[r2SCAN] Sc2Mg3Pd4 [P-3m1]: electrons per atom (filled shells, Sc 3d) = 1.8, band centre from the Fermi level (filled shells, Sc 3d) = -2.44 eV, electrons per atom (filled shells, Pd 4d) = 9.4, band centre from the Fermi level (filled shells, Pd 4d) = -3.50 eV
[r2SCAN] LaIrSi2 [R-3m]: electrons per atom (filled shells, La 5d) = 2.3, band centre from the Fermi level (filled shells, La 5d) = -2.45 eV, electrons per atom (filled shells, La 4f) = 0.2, band centre from the Fermi level (filled shells, La 4f) = -1.81 eV, electrons per atom (filled shells, Ir 5d) = 8.1, band centre from the Fermi level (filled shells, Ir 5d) = -3.42 eV
[r2SCAN+rVV10] 3R-NbS2: electrons per atom (filled shells, Nb 4d) = 4.0, electrons per atom (filled shells, S 3p) = 4.4, band centre from the valence band top (filled shells, S 3p) = -2.98 eV
[r2SCAN] MnIrCuGa [F-43m]: electrons per atom (filled shells, Mn 3d) = 5.6, band centre from the Fermi level (filled shells, Mn 3d) = -3.37 eV, electrons per atom (filled shells, Ir 5d) = 8.2, band centre from the Fermi level (filled shells, Ir 5d) = -3.04 eV, electrons per atom (filled shells, Cu 3d) = 9.7, band centre from the Fermi level (filled shells, Cu 3d) = -3.12 eV
[r2SCAN] Sr2PtCuIn4 [Amm2]: electrons per atom (filled shells, Pt 5d) = 9.2, band centre from the Fermi level (filled shells, Pt 5d) = -3.23 eV, electrons per atom (filled shells, Cu 3d) = 9.7, band centre from the Fermi level (filled shells, Cu 3d) = -3.17 eV, electrons per atom (filled shells, In 5s) = 1.3, band centre from the Fermi level (filled shells, In 5s) = -5.54 eV
[r2SCAN] BaLaSn3 [Cmcm]: electrons per atom (filled shells, Sn 5s) = 1.5, band centre from the Fermi level (filled shells, Sn 5s) = -7.39 eV, electrons per atom (filled shells, Sn 5p) = 3.0, band centre from the Fermi level (filled shells, Sn 5p) = -2.34 eV
[r2SCAN+U] ZnCr2(SeO3)4 [Pc]: electrons per atom (filled shells, O 2p) = 4.9, band centre from the valence band top (filled shells, O 2p) = -3.63 eV
[r2SCAN+rVV10] GaUCl6 [C2/m]: electrons per atom (filled shells, Ga 4s) = 1.9, band centre from the valence band top (filled shells, Ga 4s) = -2.33 eV, electrons per atom (filled shells, Ga 4p) = 0.8, electrons per atom (filled shells, U 6d) = 2.4, electrons per atom (filled shells, U 5f) = 2.7, band centre from the valence band top (filled shells, U 5f) = -1.25 eV
[r2SCAN+U] NaCd2PuO6 [R3]: electrons per atom (filled shells, Cd 4d) = 9.9, band centre from the valence band top (filled shells, Cd 4d) = -6.49 eV, electrons per atom (filled shells, Pu 6d) = 1.7, band centre from the valence band top (filled shells, Pu 6d) = -3.46 eV, electrons per atom (filled shells, Pu 5f) = 4.7, band centre from the valence band top (filled shells, Pu 5f) = -1.85 eV
[r2SCAN] SrPdCuSn2 [I-4m2]: electrons per atom (filled shells, Pd 4d) = 9.4, band centre from the Fermi level (filled shells, Pd 4d) = -3.19 eV, electrons per atom (filled shells, Cu 3d) = 9.8, band centre from the Fermi level (filled shells, Cu 3d) = -3.05 eV, electrons per atom (filled shells, Sn 5s) = 1.5, band centre from the Fermi level (filled shells, Sn 5s) = -7.52 eV
[r2SCAN] La2Pd2Zn15 [R-3m]: electrons per atom (filled shells, Zn 3d) = 10, band centre from the Fermi level (filled shells, Zn 3d) = -7.55 eV
[r2SCAN] Na2GaBSe4 [I-4]: electrons per atom (filled shells, Ga 4s) = 1.0, band centre from the valence band top (filled shells, Ga 4s) = -7.05 eV, electrons per atom (filled shells, Ga 4p) = 1.8, electrons per atom (filled shells, B 2p) = 2.3, electrons per atom (filled shells, Se 4p) = 4.6, band centre from the valence band top (filled shells, Se 4p) = -2.19 eV
[r2SCAN+rVV10] RbGaPaCl6 [P-31c]: electrons per atom (filled shells, Rb 4p) = 6.0, band centre from the valence band top (filled shells, Rb 4p) = -11.27 eV, electrons per atom (filled shells, Ga 4s) = 2.0, band centre from the valence band top (filled shells, Ga 4s) = -4.43 eV, electrons per atom (filled shells, Ga 4p) = 0.7, electrons per atom (filled shells, Pa 6d) = 2.2
[r2SCAN] Hf4InSnC2 [P-6m2]: electrons per atom (filled shells, Hf 5d) = 3.0, band centre from the Fermi level (filled shells, Hf 5d) = -3.08 eV, electrons per atom (filled shells, In 5s) = 1.1, band centre from the Fermi level (filled shells, In 5s) = -5.55 eV, electrons per atom (filled shells, In 5p) = 2.2, band centre from the Fermi level (filled shells, In 5p) = -2.68 eV
[r2SCAN+rVV10] VSbSe3 [Pnma]: electrons per atom (filled shells, V 3d) = 3.7, band centre from the valence band top (filled shells, V 3d) = -1.70 eV, electrons per atom (filled shells, Sb 5s) = 1.9, band centre from the valence band top (filled shells, Sb 5s) = -8.93 eV, electrons per atom (filled shells, Sb 5p) = 2.5, electrons per atom (filled shells, Se 4p) = 4.5
[r2SCAN] Sr2Pt6GeP [Pmmn]: electrons per atom (filled shells, P 3p) = 3.6, band centre from the Fermi level (filled shells, P 3p) = -5.30 eV